Computed values

Within r2SCAN meta-GGA, AuBa₄ (I4₁/amd, #141) is found to have a Vzz(Ba) of -2.90 ×10²¹ V/m², a Ba quadrupolar coupling magnitude of 16.6 MHz and a Ba NQR frequency ν_NQR (highest line) of 8.61 MHz. A missing zinc atom in ZnSr₂P₂ (Cmc2₁, #36) (growth conditions giving the lowest defect formation energy) was studied in r2SCAN+rVV10 with HSE06 band edges, where its formation energy in the +4 charge state with the Fermi level at the valence band maximum equals 2.02 eV, its formation energy in the +3 charge state with the Fermi level at the valence band maximum equals 1.69 eV, its formation energy in the +2 charge state with the Fermi level at the valence band maximum equals 1.62 eV, its formation energy in the +1 charge state with the Fermi level at the valence band maximum equals 1.99 eV and its formation energy in the -2 charge state with the Fermi level at the valence band maximum equals 2.37 eV. Within r2SCAN+U, CoCs₂O₃ (Cmce, #64) (calculated at 300 K) is found to have a phonon frequency at which cumulative κ_lat reaches 50% of the total of 29 1/cm and a phonon frequency at which cumulative κ_lat reaches 90% of the total of 245 1/cm. Within r2SCAN meta-GGA, Ba4ZnTiTa2O12 (P4/mmm) is found to have a per-atom electron population of the occupied Ta(5d) states of 2.4, a DOS-weighted average of E − E_VBM over occupied Ta 5d states of -3.80 eV, a per-atom electron population of the occupied O(2p) states of 5.1 and a DOS-weighted average of E − E_VBM over occupied O 2p states of -2.46 eV. BiRuSb (P2₁/c, #14) was studied in r2SCAN meta-GGA, where its per-atom electron population of the occupied Sb(5s) states equals 1.6, its DOS-weighted average of E − E_VBM over occupied Sb 5s states equals -9.38 eV, its per-atom electron population of the occupied Sb(5p) states equals 3.2 and its DOS-weighted average of E − E_VBM over occupied Sb 5p states equals -3.17 eV. C₇H₈Cl₂O₄ (C2, #5) was studied in r2SCAN+D3(BJ) (remark: doubtful), where its hole conductivity effective mass (directional harmonic mean) equals 8.099 m_0. PbRaSe₂ (Pmm2, #25) was studied in r2SCAN+rVV10, where its electron band mass equals 0.36 m_0. Ga₂PtMg₃Y₃ (P6̄2m, #189) was studied in r2SCAN meta-GGA, where its resistivity–mean free path product along the worst axis equals 34.2 ×10⁻¹⁶ Ω m².